| crystal | symmetry | system | method | result |
|---|---|---|---|---|
| CaAl2Te4 | Cccm, orthorhombic | - | r2SCAN+rVV10 | electron effective mass 0.32 electron masses |
| thortveitite-type erbium disilicate | - | holes | r2SCAN + SOC | Seebeck coefficient at 300 K (doping 1e+18 per cm³) 686 μV/K; Seebeck coefficient at 300 K (doping 1e+19 per cm³) 488 μV/K; Seebeck coefficient at 300 K (doping 1e+20 per cm³) 295 μV/K; Seebeck coefficient at 300 K (doping 1e+21 per cm³) 132 μV/K |
| PdAgCu | P3m1 | - | HSE06 | calculated band gap 0.0 eV |
| FeZn | P4/mmm | - | PBEsol+DMFT at 600 K with a fixed double counting | magnetic ions' share of the states at the poorer edge of the gap by DMFT, taken as 0 if there is no gap or a wide band sets it 0.00 % |
| Y2Ir4CuGe3 | P-4m2 | - | r²SCAN | nearest neighbours (Ir–Ge) 2.40 Å; nearest neighbours (Ir–Cu) 2.48 Å; nearest neighbours (Y–Ir) 3.14 Å |
| EuNi5P3 | Cmcm | - | r²SCAN | largest spin moment within a sphere 6.70 μB |
| InSbS | C2/m, monoclinic | antimony vacancy defect (VSb) | r2SCAN+rVV10 with HSE06 band edges | emission width at 300 K (electron capture at charge 0) 0.25 eV |
| 4H-SiC | P63mc | Ti on Si's site next to interstitial H | r²SCAN | metastable transition level above valence band (+1/0) 1.85 eV; metastable transition level above valence band (0/-1) 1.01 eV |
| Ba2TaN3 | Cmce, orthorhombic | - | r2SCAN shifted to the HSE06 gap | refractive index at long wavelengths 2.37; electronic permittivity 5.61; refractive index at 589 nm 2.51; birefringence at long wavelengths 0.093; birefringence at 589 nm 0.104; Abbe number 11 |
| Pb(SeO3)2 | P2_1/c, monoclinic | - | r2SCAN + SOC | undoped Seebeck coefficient (900 K) -782 μV/K |
| MoNb2Si3Ge3 | C2, monoclinic | - | r2SCAN+SOC | density of states within about 0.2 eV of the Fermi level 0.298 states/eV per atom |
| MnFe2Sb2(PO4)6 | R-3, rhombohedral | - | r2SCAN+U | log moment slope with log volume 0.02; hydrostatic bulk modulus 68.7 GPa |